Calculations on NiGe$_2$ in Pnnm, #58 with r²SCAN yield a volume of the unit cell (6 atoms) of 91.97 Å³. With PBE+U, we obtain for Cd2SeTe in P-4m2 a volume of the unit cell of 132.1 Å³ and a number of formula units Z of 1. With r²SCAN+U, we obtain for TlMnBr$_3$ in Pnma, #62 a volume of the unit cell (Z = 4) of 590.4 Å³. Calculations on PdAuSn in F$\bar{4}$3m, #216 with r²SCAN yield a volume of the unit cell of 250.3 Å³ and a number of formula units Z of 4. Calculations on Ba$_3$Nb$_2$HfO$_9$ in P$\bar{3}$m1, #164 with r²SCAN yield a volume of the unit cell (15 atoms) of 209.9 Å³. With PBEsol, we obtain for ScHf$_2$Rh$_3$ in P4/mmm, #123 a volume of the unit cell of 100.1 Å³, a number of formula units Z of 1 and a volume per atom of 16.68 Å³. With r²SCAN, we obtain for Li$_2$CuSiO$_4$ in I$\bar{4}$2m, #121 a volume of the unit cell (16 atoms) of 159.4 Å³. With AM05, we obtain for GaAsTe$_2$ in R$\bar{3}$m, #166 a volume of the unit cell (hexagonal axes, Z = 3) of 303.2 Å³. Calculations on SnPb7S2Se6 in Pm with rev-vdW-DF2 yield a volume of the unit cell (16 atoms) of 456.4 Å³. With r²SCAN, we obtain for Ca3Ag3SbAs2 in P-62m a volume of the unit cell (Z = 1) of 202.0 Å³. With r²SCAN, we obtain for Y$_2$Fe$_9$S$_8$ in C2/m, #12 a volume of the unit cell (Z = 2) of 632.3 Å³. With rev-vdW-DF2, we obtain for L12 LaPb$_3$ in Pm$\bar{3}$m, #221 a volume of the unit cell (Z = 1) of 125.4 Å³.